Simulation summary

Compound	Symmetry	Method	L* (CIELAB colour)	Color coordinate a*	Color parameter b*	C*ab
ZrTi2Pd8	C2/m	r²SCAN	78	1	1	1
Al2PdLi	Fm-3m	r²SCAN	57	8	-26	27
La4CuAl3	P4/mmm	r²SCAN	83	0.00	-1	1
GaRh2Y	R-3m	r²SCAN	83	-3	4	5
Sc3Ge2S	Immm	r²SCAN	70	1	-1	1
CaPd8Zn4	I4/mmm	r²SCAN	79	2	3	4
Hg2AgPd3	Cmmm	r²SCAN	79	0.00	3	3
Pd2Mg3Ca	P6/mmm	r²SCAN	90	-4	21	21
SrMgAg2	P63/mmc	r²SCAN	88	2	0.00	2
Sn4Pt2Pd	C2/m	r²SCAN	82	-2	5	6
ZnMg2Sr2	C2/c	r²SCAN	86	-1	4	4
La3Sb2Se	Immm	r2SCAN+rVV10	64	0.00	-2	2
Al3Cu2IrY3	P-62m	r²SCAN	75	-5	5	7
Sn3Ti2Hf3	P6_3/mcm	r²SCAN	79	-4	10	11
Cu4BaAs3	P4/mmm	r²SCAN	67	14	23	27
Rh2MgSi2	I4/mmm	r²SCAN	80	-2	5	6
ZnNiTi2	P4mm	r²SCAN	81	-5	5	7
Pd6YCa	P4/mmm	r²SCAN	74	-4	-3	5
Eu2UF8	I4/mmm	r2SCAN+U	30	-2	1	2
SnAu2La2	Immm	r²SCAN	77	1	4	4
Ba2AgSb	Amm2	r2SCAN+rVV10	64	-2	-6	7
Zr3Cu	P4/mmm	r²SCAN	82	2	5	5
AlZn2Co5B2	P4/mbm	r²SCAN	76	1	9	9
CaPtZn3	Cmcm	r²SCAN	90	-3	7	7
Ta2CSe2	R-3m	r2SCAN+rVV10	64	9	2	9
SnTiCo2	P6_3/mmc	r²SCAN	77	5	-4	6
CuAgPSe4	I-4	r2SCAN+rVV10	57	-7	5	9
RhCr4V5	P4/mmm	r²SCAN	80	-1	-2	2
Pd3Cu3Se8	R-3m	r²SCAN	80	-3	2	4
Au3Ge4	C2/m	r²SCAN	87	0.00	2	2
Pt6MnMo	P4/mmm	r²SCAN	85	-1	2	3
Zn9Ir2La	I4_1/amd	r²SCAN	80	1	0.00	1